Calculated properties

monoclinic IrNiP2Ta2 [No. 11], m/n superlattice, m = 4, n = 4
functional: DFT (r2SCAN)
average bond length from Ir to its 12 closest atoms: 2.723 Å
average bond length from Ni to its 12 closest atoms: 2.650 Å